Calculated properties

r²SCAN predicts that GaAs, doped with 10^18.3 cm⁻³ Be, grown at 600 °C with anion share 0.5 (remark: in holes, at the solubility limit) has a log10 of the doping limit in cm⁻³ of 20.37.